Zr3Fe2Au, (101) film, about 9 Å thick (on the ordered crystal's own axes) / PBEsol+DMFT / γ_el: 18.756 mJ/(mol K²)
trigonal WMo2O8 [P-3m1, trigonal], +1.5% biaxial strain in the (0001) plane / PBEsol+DMFT / γ_el: 8.50 mJ/(mol K²)
orthorhombic Zr3HfTi2GeSi2 [Amm2, orthorhombic] / PBEsol+DMFT / γ_el: 13.518 mJ/(mol K²)
Ni3Ir4 [I4/mmm] / PBEsol+DMFT / γ_el: 26.614 mJ/(mol K²)
trigonal V3Si5C8 [P3m1, trigonal] / PBEsol+DMFT / γ_el: 18.61 mJ/(mol K²)
C15 HfFe2 / PBEsol+DMFT / γ_el: 34.53 mJ/(mol K²)
trigonal InMnGaH6 [P312, trigonal] / PBEsol+DMFT / γ_el: 38.502 mJ/(mol K²)
tetragonal Ti2CrIr2NiGa2 [P-4m2, tetragonal] / PBEsol+DMFT / γ_el: 28.288 mJ/(mol K²)
Ir2NiAg2 [R-3m] / PBEsol+DMFT / γ_el: 15.185 mJ/(mol K²)
Ti2Ag4Ni2B [I4/mmm], on the lattice of Ti2Rh4Ni2B / PBEsol+DMFT / γ_el: 44.991 mJ/(mol K²)
hexagonal BaPdAs [P-6m2, hexagonal], (11-20) facet, 6.5 Å film / PBEsol+DMFT / γ_el: 6.123 mJ/(mol K²)
NiRu7 [Fm-3m] / PBEsol+DMFT / γ_el: 21.032 mJ/(mol K²)
tetragonal HfTiTaPd [P4mm, tetragonal] / PBEsol+DMFT / γ_el: 9.664 mJ/(mol K²)
tetragonal Ni4Ga3Ge [P4/mmm, tetragonal] / PBEsol+DMFT / γ_el: 8.752 mJ/(mol K²)
rhombohedral Ti2Pd2Sn [R-3m, rhombohedral], (0001) facet, 9.5 Å film / PBEsol+DMFT / γ_el: 14.790 mJ/(mol K²)
tetragonal NbMo2O6 [P4_2/mnm, tetragonal], -3% biaxial strain in the (100) plane / PBEsol+DMFT / γ_el: 8.613 mJ/(mol K²)